| Formula | Symmetry | System | Functional | Remark | Result |
|---|---|---|---|---|---|
| ferroelectric lithium niobate | R3c | (11-20) facet, top layer half a plane of O, then half a plane of O and O | r2SCAN meta-GGA | - | occupied surface-state energy referenced to the valence band top 0.21 eV; average surface stress (f<sub>xx</sub> + f<sub>yy</sub>)/2 (positive in tension) 1.6 N/m |
| AgV<sub>2</sub>(P<sub>2</sub>O<sub>7</sub>)<sub>2</sub> | P-1 | - | r2SCAN+U | - | elastic tensor component C<sub>45</sub> -16.4 GPa; elastic tensor component C<sub>46</sub> -11.7 GPa; elastic tensor component C<sub>56</sub> 23.0 GPa |
| cubic perovskite cesium germanium bromide | - | (310) facet, top layer half a plane of CsGeBr, then 2 Br, from the bulk band edges | r2SCAN+rVV10 | - | conduction band minimum below the vacuum level 3.5 eV |
| Al<sub>2</sub>MoO<sub>6</sub> | P4<sub>2</sub>/mnm | Mo<sub>Al</sub> | r2SCAN with HSE06 band edges | further charges may be stable; Its formation energy is below zero at every Fermi level, so either the crystal takes up this defect in bulk, or a competing phase that would limit it isn't listed | (3+/2+) defect level above the top of the valence band 1.26 eV; (3+/2+) defect level below the bottom of the conduction band 0.94 eV |
| Zn<sub>7</sub>MnV<sub>16</sub>O<sub>48</sub> | C2/m | - | r2SCAN meta-GGA | - | shear modulus μ 38 GPa; Young's modulus E 94 GPa |
| RbK2TaSe4 | I-42m, No. 121 | - | r2SCAN+rVV10 | - | formation enthalpy -1.3 eV per atom |
| PdCuSn2 | P21/m | - | r2SCAN meta-GGA | - | palladium electric field gradient (V<sub>zz</sub>) 3.90 ×10²¹ V/m²; EFG asymmetry parameter η at the Pd site 0.51; abs(C<sub>Q</sub>) for Pd 62.3 MHz; maximum palladium nuclear quadrupole resonance (NQR) frequency 17.9 MHz; copper electric field gradient (V<sub>zz</sub>) 3.93 ×10²¹ V/m²; EFG asymmetry parameter η at the Cu site 0.35 |
| In<sub>3</sub>AsO<sub>7</sub> | C222<sub>1</sub> | - | r2SCAN meta-GGA | - | conduction-band Fröhlich electron–phonon coupling constant 1.43; polaronic binding energy of a conduction electron 75 meV; e⁻ polaron eff. mass 0.27 m_0; Fröhlich polaron coupling constant for holes 3.85; hole-polaron binding energy E<sub>b</sub> 215 meV; mean polar LO phonon energy 52 meV |
| FeTaTe<sub>3</sub> | P2<sub>1</sub>/m | temp. 300 K | r2SCAN+rVV10 | - | a-axis lattice thermal conductivity 1.6 W/(m K); lattice thermal conductivity along [010] 7.5 W/(m K); lattice thermal conductivity κ<sub>l</sub> in the c direction 4.7 W/(m K) |
| chromium(III) fluoride | R-3c | - | r2SCAN+U | - | elastic tensor component C<sub>11</sub> 90.8 GPa; elastic tensor component C<sub>12</sub> -14.8 GPa; elastic tensor component C<sub>13</sub> 40.4 GPa; elastic tensor component C<sub>33</sub> 132 GPa; elastic tensor component C<sub>44</sub> 75.1 GPa; elastic tensor component C<sub>14</sub> -35.0 GPa |
| Hf<sub>2</sub>TiPd<sub>4</sub>As<sub>4</sub> | Pm | - | r2SCAN meta-GGA | - | elastic tensor component C<sub>11</sub> 182 GPa; elastic tensor component C<sub>12</sub> 108 GPa; elastic tensor component C<sub>13</sub> 91.4 GPa; elastic tensor component C<sub>22</sub> 198 GPa; elastic tensor component C<sub>23</sub> 113 GPa; elastic tensor component C<sub>33</sub> 248 GPa |
| Ba<sub>21</sub>Si<sub>2</sub>O<sub>5</sub> | Fd-3m | - | r2SCAN meta-GGA | - | shortest Ba–O bond length 2.66 angstrom; shortest Ba–Si bond length 3.74 angstrom; shortest Ba–Ba distance 3.76 angstrom |
| BaSrSn<sub>2</sub> | Amm2 | - | r2SCAN meta-GGA | - | computed energy gap 0.0 eV |
| Co2NiB | Pnma | (021) surface | r2SCAN meta-GGA | - | surface formation energy 2.6 J/m2 |
| AgCuAsO<sub>4</sub> | I-4 | - | r2SCAN+D4 | - | largest single-site spin moment (m<sub>max</sub>) 0.638 μ_B |
| C<sub>3</sub>H<sub>3</sub>Cu<sub>3</sub>I<sub>3</sub>N<sub>3</sub> | Pnma | - | r2SCAN+rVV10 | - | shortest C–H bond length 1.08 angstrom; shortest C–N bond length 1.33 angstrom; shortest Cu–N bond length 1.99 angstrom; shortest Cu–I bond length 2.57 angstrom |
| Ba2NbN3 | C2/c | electrons | r2SCAN with spin–orbit coupling | - | maximum S²σ/τ at 300 K 5.6 ×10¹⁰ W/(m K² s); maximum S²σ/τ at 600 K 12 ×10¹⁰ W/(m K² s); maximum S²σ/τ at 900 K 22 ×10¹⁰ W/(m K² s) |
| Nb<sub>2</sub>Cr<sub>4</sub>C<sub>3</sub> | Amm2 | - | r2SCAN meta-GGA | - | D<sub>calc</sub> 6.44 g/cm^3; E<sub>hull</sub> (compound itself excluded from the hull) 221 meV per atom; crystal binding energy relative to isolated atoms 5.58 eV per atom; Fermi-level density of states 0.36 per eV per atom |
| C<sub>10</sub>H<sub>6</sub>Cl<sub>2</sub>AuI<sub>4</sub>N<sub>2</sub> | P-1 | - | r2SCAN+D3(BJ) | - | density of states N(E) averaged over approximately E<sub>F</sub> ± 0.4 eV 0.112 states/eV per atom |
| La<sub>2</sub>Rh<sub>4</sub>PdGe<sub>3</sub> | P-4m2 | - | r2SCAN meta-GGA | - | N(E<sub>F</sub>) 0.45 per eV per atom |
| V<sub>3</sub>WRu<sub>2</sub> | Cmmm | - | r2SCAN meta-GGA | - | spectral reflectance R(λ) at 450 nm 62 %; spectral reflectance R(λ) at 550 nm 62 %; spectral reflectance R(λ) at 633 nm 60 %; spectral reflectance R(λ) at 650 nm 60 % |
| Mn<sub>5</sub>InAl<sub>4</sub> | P4/mmm | - | MACE-MPA-0 (machine-learned potential) | - | lowest zone-center optical phonon frequency (negative if imaginary) 69.19 cm^-1 |
| Ag<sub>3</sub>Cu<sub>3</sub>Sn<sub>2</sub> | R3m | at 4.5 GPa | DFT-LDA | - | density of states N(E) averaged over approximately E<sub>F</sub> ± 0.2 eV 0.216 states/eV per atom |
| monoclinic zirconia | - | Ga<sub>Zr</sub>-Si<sub>Zr</sub> | r2SCAN meta-GGA | the host may rearrange around Ga_Zr–Si_Zr(+1); a level of Ga_Zr–Si_Zr may be missing | binding energy (energy released on pairing) for Ga<sub>Zr</sub><sup>×</sup> + Si<sub>Zr</sub><sup>•</sup> → (Ga<sub>Zr</sub>–Si<sub>Zr</sub>)<sup>•</sup> 0.84 eV |
| Ta<sub>4</sub>Ru<sub>5</sub>Rh | C2/m | - | r2SCAN meta-GGA | - | small-sphere absorption in water over the 400–700 nm range 6.5 μm²/μm³; small-sphere absorption in water over the 700–1350 nm range 3.0 μm²/μm³ |
| LaZrSbO<sub>6</sub> | P312 | temp. 600 K | r2SCAN meta-GGA | - | median mean free path of heat-carrying phonons 9.5 nm; median group velocity of heat-carrying phonons 2.6 km/s; τ<sub>median</sub> of heat-conducting phonons 3.6 ps |
| KSrMg<sub>4</sub> | F-43m | - | PET-OMAD-S (machine-learned potential) | without LO-TO splitting | highest optical phonon frequency at Γ 232 cm^-1 |
| Rb<sub>5</sub>F<sub>6</sub> | C2/m | - | r2SCAN meta-GGA | - | magnetic moment per atom 0.1 μB per atom |
| wurtz-stannite Ag<sub>2</sub>CdSiS<sub>4</sub> | - | p-type carriers | r2SCAN with spin–orbit coupling | - | maximum S²σ/τ at 300 K for abs(S) ≥ 100 μV/K 5.6 ×10¹⁰ W/(m K² s) |
| AgMn4O8 | I4/m | (110) surface, ending in half a plane of Ag over O | r2SCAN meta-GGA | - | work function 5.7 eV |
| BeSe | P42/mnm | holes | HSE06 with spin–orbit coupling | - | maximum S²σ/τ at 300 K 6.0 ×10¹⁰ W/(m K² s); maximum S²σ/τ at 600 K 20 ×10¹⁰ W/(m K² s); maximum S²σ/τ at 900 K 42 ×10¹⁰ W/(m K² s) |
| silicon | - | Sn<sub>Si</sub>-N<sub>i</sub> | r2SCAN meta-GGA | - | binding energy (energy released on pairing) for Sn<sub>Si</sub><sup>×</sup> + N<sub>i</sub><sup>•</sup> → (Sn<sub>Si</sub>–N<sub>i</sub>)<sup>•</sup> 0.53 eV; binding energy (energy released on pairing) for Sn<sub>Si</sub><sup>×</sup> + N<sub>i</sub><sup>×</sup> → (Sn<sub>Si</sub>–N<sub>i</sub>)<sup>×</sup> 0.40 eV; binding energy (energy released on pairing) for Sn<sub>Si</sub><sup>×</sup> + N<sub>i</sub>′ → (Sn<sub>Si</sub>–N<sub>i</sub>)′ 0.17 eV |